Q: What does r2SCAN give for Ca2Pt3Ge (R-3m)?
A: The Ca 3d PDOS at EF (states/eV/Ca atom) is 0.31, the Pt 5d PDOS at EF (states/eV/Pt atom) is 0.26, the Ge 4s PDOS at EF (states/eV/Ge atom) is 0.091 and the Ge 4p PDOS at EF (states/eV/Ge atom) is 0.40.

Q: What does r2SCAN give for tetragonal BaYMg2 (P4/mmm, #123)?
A: The Ba 5d PDOS at EF (states/eV/Ba atom) is 1.18 and the Y 4d PDOS at EF (states/eV/Y atom) is 1.22.

Task: estimate the r2SCAN result for tetragonal Ag15In4Sn (P4/mmm, #123).
Answer: Ag 4d PDOS at EF (states/eV/Ag atom) 0.043, In 5s PDOS at EF (states/eV/In atom) 0.097, In 5p PDOS at EF (states/eV/In atom) 0.51, Sn 5s PDOS at EF (states/eV/Sn atom) 0.086 and Sn 5p PDOS at EF (states/eV/Sn atom) 0.59

Task: estimate the r2SCAN result for cubic K2PaWO6 (Fm-3m, #225).
Answer: Pa 6d PDOS at EF (states/eV/Pa atom) 0.25, Pa 5f PDOS at EF (states/eV/Pa atom) 1.32, W 5d PDOS at EF (states/eV/W atom) 2.07 and O 2p PDOS at EF (states/eV/O atom) 0.087